Computed values

compound, space group, method, result
Fe₆AlGaSi₄, "P6/mmm, #191", r2SCAN+rVV10, volume of the unit cell 159.3 Å³; number of formula units Z 1; volume per atom 13.28 Å³
Cd2Zn2PSe2Br, Pc, r2SCAN+rVV10, volume of the unit cell (Z = 2) 408.8 Å³
TiF3, C2/c, r2SCAN+U, volume of the unit cell 221.1 Å³; number of formula units Z 4
InAl₂PSb₂, "P3m1, #156", PBEsol, volume of the unit cell 166.5 Å³; number of atoms in the cell 6